HSE06 hybrid DFT gives orthorhombic Al5NP3As (space group Imm2, orthorhombic) (remark: doubtful) a direction-averaged hole mass mh (harmonic mean) of 0.367 m₀. r2SCAN meta-GGA predicts that Cu2V2O7 (space group C2/m) has a calculated band gap Eg of 1.38 eV. In experiments on Cu2V2O7 (phase not stated), the band gap is 2.2 eV (sonication-assisted sol-gel synthesis). MGGAC gives a Fe dopant on a Si site (Fe_Si) in thortveitite-type In2Si2O7 (sublattice concentration 1/8) a M_tot per cell of 3.955 μ_B and a maximum atom-resolved spin moment of 3.269 μ_B. HISS+SOC predicts that trigonal SnTaS3Se (space group P3m1, trigonal) has a calculated band gap Eg of 0.00 eV. DFT (PBEsol) gives tetragonal GaLuH4F2 (space group I4/mmm, tetragonal) a ΔHf of -1.10 eV per atom. r2SCAN meta-GGA gives orthorhombic CoReB (space group Pnma, orthorhombic) a density ρ of 14.48 g/cm³, a signed distance to the hull of all other phases (positive above) of 27 meV atom⁻¹, a cohesive energy of 6.37 eV per atom and a density of states at the Fermi level of 0.62 per eV per atom. r2SCAN meta-GGA gives Sr2CeRhO6 (space group P21/c) a μ0M of 0.083 T. PET-OMat-S (machine-learned potential) predicts that trigonal ordered CdS0.25Te0.75 (space group P3m1, trigonal) has a ΔHf of -0.47 eV per atom. r2SCAN+rVV10 predicts that rhombohedral TlLi2SbCl6 (space group R-3, rhombohedral) has a highest NQR transition frequency for Sb of 6.13 MHz, an EFG tensor eigenvalue Vzz for Cl of 9.10 ×10²¹ V/m², a chlorine electric field gradient (EFG) asymmetry parameter of 0.17, a magnitude of CQ(Cl) of 18.0 MHz and a highest NQR transition frequency for Cl of 9.03 MHz. r2SCAN meta-GGA predicts that orthorhombic MnCa2S3 (space group Pnma, orthorhombic) has a distance to the convex hull of 90 meV atom⁻¹, a cohesive energy of 4.63 eV per atom and a density ρ of 2.96 g/cm³. r2SCAN meta-GGA gives rhombohedral ZnSr2SbO6 (space group R-3, rhombohedral) an Im ε_inter at ħω = 0.5 eV of 8.8, an Im ε_inter at ħω = 0.75 eV of 6.2, an Im ε_inter at ħω = 1 eV of 4.0, an Im ε_inter at ħω = 1.25 eV of 2.4, an Im ε_inter at ħω = 1.5 eV of 1.5 and an Im ε_inter at ħω = 2 eV of 0.70. TASK gives rhombohedral NdRbS2 (space group R-3m, rhombohedral) a maximum atom-resolved spin moment of 2.990 μ_B. r2SCAN+rVV10 predicts that a triclinic ordered NiPSe1.5S1.5(112) slab (space group P1, triclinic) (terminated by S (out of PS) over Se, Ni, P (out of PS) and Se and, on the other side, terminated by S (out of PS) over Se, Ni, P (out of PS) and S) has a γ_avg of 0.43 J/m², a filled surface-state level above Ev of 0.16 eV, a bulk CBM minus lowest unoccupied surface-state energy of 0.40 eV and a mean tensile surface stress averaged over in-plane directions of -0.1 N/m. r2SCAN meta-GGA predicts that monoclinic Al4W (space group Cm, monoclinic) has a 1D u_rms(W) at 298 K of 0.054 Å and a 1D u_rms(Al) at 298 K of 0.083 Å. r2SCAN meta-GGA gives (110)-oriented PtSi contact on (111)-oriented silicon, with arsenic substituted for silicon at the interface (0.65×10¹⁴ cm⁻²) (remark: a nearly equal site gives another shift; the Fermi level reaches a band edge; an idealized interface; this method failed its lab check) a ΔΦBn (doped − undoped) of -0.21 eV. r2SCAN with HSE06 band edges gives antisite Ag on the Cd sublattice (Ag_Cd) in tetragonal CdCuAgSiSe4 (space group I-4, tetragonal) (in the growth limit that most favours this defect) an E_f(q = 0, EF = E_VBM) of 0.77 eV and an E_f(q = -1, EF = E_VBM) of 0.87 eV. r2SCAN meta-GGA predicts that tetragonal Ni4HfP2 (space group P42/mnm, tetragonal) has a zero-point volume expansion of 0.54 % of volume, an average atomic volume at room temperature of 12.05 Å^3/atom, a density at room temperature of 9.35 g/cm³, a bulk modulus without zero-point or thermal effects of 214 GPa, a bulk modulus at 0 K of 209 GPa and a bulk modulus at room temperature of 204 GPa. r2SCAN meta-GGA predicts that orthorhombic PtCoMg4La2 (space group Amm2, orthorhombic) has a Curie temperature (Tc) of 198 K, a TMF of 287 K, a paramagnetic Curie temperature θp of 287 K and a magnon bandwidth W of 190 meV. r2SCAN+rVV10 gives amorphous 55Ta2O5-45TiO2 (mol%) (remark: a learned potential made the glass; this method failed its lab check; its conductivities tend to be low) a vibrational thermal conductivity at 600 K in the Allen–Feldman model of 0.871 W/(m K). r2SCAN meta-GGA gives orthorhombic MgRb2CsBr5 (space group Immm, orthorhombic) ((100) in-plane biaxial strain of -0.75%) a lowest zone-center optical phonon frequency (negative if imaginary) of 38.60 1/cm, a mean clamped-ion dielectric constant of 2.671 and a direction-averaged n(0) of 1.634. r2SCAN meta-GGA gives monoclinic Ni3CoMo (space group Cm, monoclinic) a net spin moment of 0.44 μ_B/atom. r2SCAN meta-GGA gives rhombohedral WTa2Ba4O12 (space group R3m, rhombohedral) a shortest W–O bond length of 1.81 Å, a shortest Ta–O bond length of 1.86 Å and a shortest Ba–O bond length of 2.72 Å. r2SCAN with HSE06 band edges gives a missing Zn atom (v_Zn) in tetragonal ZnBeGe2As4 (space group I-4, tetragonal) (in the growth limit that most favours this defect) an E_f(q = 0, EF = E_VBM) of 2.50 eV, an E_f(q = -1, EF = E_VBM) of 2.52 eV and an E_f(q = -2, EF = E_VBM) of 2.62 eV. r2SCAN meta-GGA gives tetragonal Al2Ni5Ge (space group I4/mmm, tetragonal) a plasma energy ħω_p of 4.13 eV, an RMS Fermi velocity of 3.94 ×10⁵ m/s, a resistivity–mean free path product (ρλ) of 12.6 ×10⁻¹⁶ Ω m², a lowest Drude plasma frequency of 3.98 eV, a maximum plasma energy ħω_p of 4.21 eV and a resistivity scaling figure of merit ρλ for the best axis of 11.6 ×10⁻¹⁶ Ω m².